| Formula | Symmetry | Theory | Remark | Result |
|---|---|---|---|---|
| CdIr2Y2 | Immm | PET-OMat-S (machine-learned potential) | - | cell volume 216.5 Å³; number of formula units Z 2 |
| bismuth sesquioxide (Bi2O3) | R32 | DFT-r2SCAN | - | cell volume (hexagonal axes, 15 atoms) 268.5 Å³ |
| NaGaSTe | Cc | PET-MAD-S 1.6+D3(BJ) (machine-learned potential) | - | cell volume (16 atoms) 429.5 Å³; volume per atom 26.84 Å³ |
| MoRu | Pm-3m | DFT (LDA) | - | cell volume (2 atoms) 28.57 Å³; volume per atom 14.28 Å³ |
| Ru3Sc5 | P6_3/mcm | DFT-r2SCAN | - | cell volume 301.1 Å³; number of formula units Z 2 |
| In3AlP4 | P-4m2 | PET-OMat-S (machine-learned potential) | - | cell volume (8 atoms) 199.0 Å³ |
| ZrS2 | P-3m1 | PBE+D3(BJ) | - | cell volume 65.36 Å³; number of atoms in the cell 3; volume per atom 21.79 Å³ |
| CsLiTe2Zn | I-4m2 | PET-OMat-S (machine-learned potential) | - | cell volume 325.3 Å³; number of formula units Z 2 |
| C14H10Br4FeS9 | P-1 | DFT (LDA) | - | cell volume (Z = 2) 1101 Å³; volume per atom 14.49 Å³ |
| AlInO3 | R3c | DFT (LDA) | - | cell volume (hexagonal axes, 30 atoms) 298.9 Å³ |
| BaN2Y2 | I4/mmm | DFT (LDA) | - | cell volume (Z = 2) 209.1 Å³ |
| CsGeTe5Tl | I4/mcm | r2SCAN+rVV10 | - | cell volume 1108 Å³; number of formula units Z 4 |
| PaPb3Se6Tl2 | C2/m | r2SCAN+rVV10 | - | cell volume (Z = 2) 717.1 Å³; volume per atom 29.88 Å³ |
| Cd5HgSe6 | P3m1 | DFT-PBEsol | - | cell volume 339.1 Å³; number of atoms in the cell 12; volume per atom 28.26 Å³ |
| Ca2Hg11Pb5 | P3m1 | DFT-r2SCAN | - | cell volume 479.7 Å³; number of atoms in the cell 18 |
| As3RbZn4 | P4/mmm | rev-vdW-DF2 | - | cell volume 183.1 Å³; number of formula units Z 1 |
| NbO5Ta | Pmn2_1 | PET-MAD-S 1.6+D3(BJ) (machine-learned potential) | - | cell volume (14 atoms) 193.4 Å³ |
| Sc2AsTe | P63/mmc | PET-MAD-S 1.6 (machine-learned potential) | - | cell volume (8 atoms) 182.9 Å³ |
| Al2Cu3InSe6 | C2 | PET-OMat-S+D3(BJ) (machine-learned potential) | - | cell volume 498.8 Å³; number of atoms in the cell 24; volume per atom 20.78 Å³ |
| Al2AsSb | P3m1 | DFT-PBE | doubtful | cell volume 107.2 Å³; number of formula units Z 1; volume per atom 26.80 Å³ |
| bismuth manganese trioxide (BiMnO3) | P4mm | r2SCAN+rVV10 | - | cell volume (5 atoms) 60.30 Å³; volume per atom 12.06 Å³ |
| Hf2CSb | P63/mmc | DFT-r2SCAN | - | cell volume (Z = 2) 138.5 Å³ |
| Th2TaVN6 | P21/c | DFT-r2SCAN | - | cell volume (20 atoms) 247.0 Å³; volume per atom 12.35 Å³ |
| C2MoN2Nb3 | P3m1 | DFT-r2SCAN | - | cell volume (8 atoms) 87.32 Å³; volume per atom 10.92 Å³ |